DFT results

Task: estimate the LDA result for NiZnAl₄(110) [I4₁/amd] (4.1 Å thick).
Answer: mean density of states in a window of roughly ±0.2 eV centred on EF 0.548 states/eV per atom